First-principles data

With r2SCAN meta-GGA, we obtain for MgRhGa₄ (Pmma, #51) a unscreened plasma energy of free electrons of 4.41 eV, a least unscreened plasma energy over polarisations of 3.74 eV, a lowest plasmon of 14.84 eV, a sunlight absorbed by an opaque piece of 39 %, a daylight through a 10 nm film of 12 % and a width of hyperbolic range of 0.00 eV. Calculations on LaAu₁₀Bi (Pmmm, #47) with r2SCAN meta-GGA yield a unscreened plasma energy of free electrons of 4.04 eV, a least unscreened plasma energy over polarisations of 3.31 eV, a lowest plasmon of 10.49 eV, a plasmonic quality −ε1/ε2 at 633 nm of 0.41, a sunlight absorbed by an opaque piece of 37 % and a daylight through a 10 nm film of 29 %. Calculations on SrGa₂Sn₂ (I4/mmm, #139) with r2SCAN meta-GGA yield a unscreened plasma energy of free electrons of 6.63 eV, a least unscreened plasma energy over polarisations of 2.52 eV, a lowest plasmon of 12.51 eV, a sunlight absorbed by an opaque piece of 35 %, a daylight through a 10 nm film of 16 % and a width of hyperbolic range of 0.65 eV. With r2SCAN meta-GGA, we obtain for Pd₅Bi (Cmme, #67) a unscreened plasma energy of free electrons of 3.82 eV, a least unscreened plasma energy over polarisations of 3.57 eV, a plasmonic quality −ε1/ε2 at 633 nm of 0.45, a sunlight absorbed by an opaque piece of 34 %, a daylight through a 10 nm film of 23 % and a width of hyperbolic range of 0.00 eV.